Calculated properties

Task: estimate the rev-vdW-DF2 result for TlGa₇Br₈Cl₈ (P1).
Answer: net moment 0.00 μB per formula unit

Q: What does r²SCAN give for Mg₂Co₃Ga (R3̄m)?
A: The net moment is 4.25 μB per formula unit.